Computed values

We ran r²SCAN on the (110) face of Ta3Si (No. 86) and found that its electron work function is 3.8 eV. When the (100) face of VCoGe (No. 62) (8.9 Å thick) is calculated with r²SCAN, the electron work function is 3.9 eV. When the (001) face of ScSi (No. 62) (Sc-terminated, with Si beneath) is calculated with r²SCAN, the electron work function is 3.6 eV. When the (10-12) face of La2Co2Te (No. 194) is calculated with r²SCAN, the electron work function is 3.1 eV. We ran r²SCAN on the (11-20) surface of Fe3Co5 (P3m1) (6.1 Å film) and found that its electron work function is 4.1 eV. When the (100) surface of MnCo2Al3 (P4/mmm) (ending in half a plane of Al over MnCo2) is calculated with r²SCAN, the electron work function is 3.8 eV. When the (0001) surface of La5RuPb3 (P63/mcm) (ending in La3Pb3 over La2Ru) is calculated with r²SCAN, the electron work function is 3.1 eV. We ran r²SCAN on the (110) face of permingeatite (Cu3SbSe4) (terminated by half a plane of Se, with CuSbSe2 beneath) and found that its electron work function is 5.2 eV. When the (11-20) face of VWAl (No. 156) (10.8 Å thick) is calculated with vdW-DF-C09, the electron work function is 4.4 eV. When the (0001) face of D019 Ti3In (No. 194) is calculated with r²SCAN, the electron work function is 4.3 eV. We ran r²SCAN on the (110) face of half-Heusler TiNiSb and found that its electron work function is 4.3 eV. When the (001) face of LiV4O10 (No. 12) is calculated with r²SCAN, the electron work function is 5.3 eV.